First-principles data

Within PBEsol, FeZnO2 in P-6m2 (remark: not the ground state) is found to have a unit cell volume of 45.57 Å³ and a number of formula units Z of 1.
HfTa3Al2C2 in P3m1 was studied in MACE-MPA-0 (machine-learned potential), where its volume of the unit cell equals 119.3 Å³, its number of atoms in the cell equals 8 and its volume per atom equals 14.91 Å³.
Zn2HfO4 in C2/m was studied in WC, where its unit-cell volume equals 176.4 Å³, its number of formula units Z equals 2 and its volume per atom equals 12.60 Å³.
L12 TaRh3 was studied in MS2, where its cell volume V equals 57.29 Å³ and its number of atoms in the cell equals 4.
Within r²SCAN, Eu2PtN2 in I4/mmm is found to have a unit cell volume of 163.8 Å³ and a number of atoms in the cell of 10.
PbH2 in P4_12_12 was studied in PET-MAD-S 1.6 (machine-learned potential), where its unit cell volume (12 atoms) equals 204.5 Å³.
Within r²SCAN, Y5ZrN6 in C2/m is found to have a volume of the unit cell of 338.2 Å³ and a number of atoms in the cell of 24.
CoNiCu2 in P3m1 was studied in EAM (force field), where its unit cell volume (Z = 2) equals 92.18 Å³ and its volume per atom equals 11.52 Å³.
VMo2TaO8 in P3m1 was studied in r2SCAN+rVV10, where its unit cell volume (12 atoms) equals 135.5 Å³.
Within r²SCAN, ScCo in Pm-3m is found to have a unit-cell volume of 30.90 Å³ and a number of formula units Z of 1.
Within r²SCAN, V6MoMn in Cmmm is found to have a volume of the conventional unit cell of 210.2 Å³ and a number of atoms in the cell of 16.
Within r²SCAN, BaAl2SnO6 in P4/mmm is found to have a unit cell volume of 106.6 Å³, a number of atoms in the cell of 10 and a volume per atom of 10.66 Å³.
Within r²SCAN, Ti6NbCo5 in Immm is found to have a unit cell volume of 332.9 Å³, a number of formula units Z of 2 and a volume per atom of 13.87 Å³.
SrAg2SnS3Se in P2_1 was studied in PBEsol, where its volume of the unit cell equals 380.4 Å³ and its number of formula units Z equals 2.
In2Te3 in F-43m was studied in rVV10, where its unit-cell volume equals 6704 Å³ and its number of formula units Z equals 36.
Within SCAN0, Na2MgH4 in I4/mmm (remark: doubtful: the cell isn't fully relaxed) is found to have a volume of the unit cell of 167.9 Å³, a number of formula units Z of 2 and a volume per atom of 11.99 Å³.